First-principles data

compound, symmetry, system, functional, remark, result
bixbyite In2O3, Ia-3, substitutional germanium on the indium site paired with substitutional magnesium on the indium site, PBE0, -, binding energy of the complex (positive if bound) for Ge_In[+] + Mg_In[0] ⇌ (Ge_In-Mg_In)[+] 0.19 eV; binding energy of the complex (positive if bound) for Ge_In[+] + Mg_In[−] ⇌ (Ge_In-Mg_In)[0] 0.40 eV
tetragonal ThPd2Si2, I4/mmm, -, r2SCAN meta-GGA, "metallic, and in good metals electrons carry most of the heat", carrier thermal conductivity at 300 K according to the Wiedemann–Franz law 41 W/m·K; ratio of bulk to shear moduli (K/G) 2.27; longitudinal wave speed c_L 5.13 km s⁻¹; transverse speed of sound 2.71 km s⁻¹; average sound velocity 3.03 km s⁻¹; θ_D 345 K; minimum lattice contribution to the thermal conductivity 0.86 W/m·K
tetragonal AlV2O4, I41/amd, -, r2SCAN+U, -, calculated band-gap energy 0.2 eV
rhombohedral KLi6UO6, R-3m, -, r2SCAN+U, -, electron mass m* in the basal (ab) plane 3.8 m₀; electron effective mass m_e* along the c direction 12 m₀